DFT results

When AlBr$_2$I [C2/m, monoclinic] is calculated with r2SCAN+D3(BJ), the VRH shear modulus G is 11.03 GPa, the Hill-averaged Young's modulus is 27.80 GPa and the Poisson's ratio (Hill) is 0.260.
When Y$_3$Sb$_2$S [P$\bar{3}$m1, trigonal] is calculated with MACE-MPA-0 (machine-learned potential), the VRH shear modulus G is 37.43 GPa, the Hill-averaged Young's modulus is 93.88 GPa, the stiffness matrix element C11 is 107.1 GPa, the stiffness matrix element C12 is 34.74 GPa, the stiffness matrix element C13 is 48.13 GPa and the stiffness matrix element C33 is 96.39 GPa.